Simulation summary

NbTaP2 [P-6m2]
functional: PET-OMAD-S (machine-learned potential)
cell volume: 61.97 Å³
number of atoms in the cell: 4

KIn6 [Pm-3m]
functional: r2SCAN
volume of the conventional unit cell: 327.0 Å³
number of atoms in the cell: 7

Ti4Zn [I4/mmm]
functional: SevenNet-l3i5 (machine-learned potential)
unit cell volume (10 atoms): 167.4 Å³
volume per atom: 16.74 Å³

Cu3Pt2Lu [No. 160]
functional: r²SCAN+rVV10
unit cell volume (hexagonal axes, 18 atoms): 263.3 Å³

Al3NPAs [No. 44]
functional: MACE-MPA-0 (machine-learned potential)
remark: doubtful: it relaxed to a cell whose proportions differ from the given one's by over 8%
unit cell volume: 207.8 Å³
number of atoms in the cell: 12
volume per atom: 17.32 Å³

SnCsTe2S [No. 1]
functional: PET-OMat-S (machine-learned potential)
cell volume (Z = 2): 411.4 Å³
volume per atom: 41.14 Å³

BiLi2SbO4 [No. 10]
functional: r²SCAN+D3(BJ)
cell volume: 102.2 Å³
number of formula units Z: 1
volume per atom: 12.77 Å³

SnAuSr2 [No. 38]
functional: HSE06
unit cell volume: 267.2 Å³
number of atoms in the cell: 8

HgPb5Se3Te3 [No. 156]
functional: GFN1-xTB (tight binding)
unit-cell volume (Z = 1): 329.4 Å³

Li5F3Cl2 [R-3m]
functional: r2SCAN
volume of the unit cell (hexagonal axes): 337.5 Å³
number of formula units Z: 3

Al3GaSe4 [I-42m]
functional: PET-OMat-S (machine-learned potential)
unit cell volume: 378.9 Å³
number of formula units Z: 2
volume per atom: 23.68 Å³

Au4Ru2Hf3 [No. 139]
functional: r2SCAN
conventional cell volume (Z = 2): 315.2 Å³